crystal & symmetry & functional & result \\
\hline
PrRuSi2 & P21/m & GGA-PBE & unit cell volume (Z = 2) 151.0 Å³; volume per atom 18.87 Å³ \\
BiTi₂ & I4/mmm & r2SCAN+rVV10 & unit cell volume (12 atoms) 245.0 Å³ \\
CoFe & I4₁/amd & GGA-PBEsol & unit cell volume (Z = 4) 86.43 Å³ \\
RbTa2O5 & Cmmm & GGA-PBEsol & unit cell volume 201.6 Å³; number of formula units Z 2 \\
CaMgRh2N2 & P4/mmm & optB86b-vdW & unit cell volume 85.65 Å³; number of atoms in the cell 6 \\
FeGaMnPd & F4̄3m & BLYP & unit cell volume (Z = 4) 223.3 Å³ \\
Mg₄Rh₃Zn & I4/mmm & r²SCAN & unit cell volume 241.8 Å³; number of atoms in the cell 16; volume per atom 15.11 Å³ \\
AgCuIrO₄ & Imma & r²SCAN & unit cell volume (28 atoms) 343.0 Å³; volume per atom 12.25 Å³ \\